Simulation summary

With HSE06 + spin-orbit coupling, we obtain for n-type conduction in C10H12O14Y2 (space group P-1) (remark: The electrons are so heavy that they may hop rather than move in bands, which the calculation assumes) a thermopower at 900 K for a doping level of 1e+18 cm⁻³ of -747 uV/K, a thermopower at 900 K for a doping level of 1e+19 cm⁻³ of -548 uV/K and a thermopower at 900 K for a doping level of 1e+20 cm⁻³ of -348 uV/K.